- K₄MgF₆ (No. 167): r²SCAN basal-plane hole effective mass 37 m₀
- Y4ScPd5 (P4/mmm): r²SCAN resistivity–mean free path product along the worst axis 12.2 ×10⁻¹⁶ Ω m²
- CaGeSeO6 (P-31c), at 300 K: r²SCAN lattice component of thermal conductivity (κ_l) 13 W/mK, lattice thermal conductivity κ_l in the absence of isotopic disorder 13 W/mK, lattice contribution to the thermal conductivity with 100 nm grains 8.5 W/mK, lattice thermal diffusivity 5.3 mm²/s, isochoric heat capacity per unit volume 2.50 MJ/(m³ K), heat-capacity-weighted anharmonic phonon linewidth as a percentage of frequency 0.96
- CoZnSb (No. 216): PBEsol bulk modulus K 124 GPa
- LaGa₂(0001) [P6/mmm]/Cu₂HgSiS₄(010) [Pmn2₁] interface: r2SCAN+rVV10 d_min (film–substrate) 2.71 Å, interface dipole potential -1.53 eV
- Pt2PdSi (C2/m): r²SCAN total magnetic moment per atom 0.00 μ_B/atom
- BaZn₂AlSi (No. 107): r²SCAN interband contribution to ε_2 at 3 eV 20, interband contribution to ε_2 at 5 eV 5.5
- Bi₁₄Mo₅O₃₆ (No. 5), native O interstitial (Oᵢ): r2SCAN with HSE06 band edges (remark: further charges may be stable) zero-phonon line for electron capture in charge state 0 2.25 eV, E_rel (e⁻ capture at q = 0) 1.15 eV, peak emission energy E_em for electron capture at charge 0 (if radiative) 1.11 eV, full width at half maximum of the emission band at 300 K for electron capture at charge 0 0.67 eV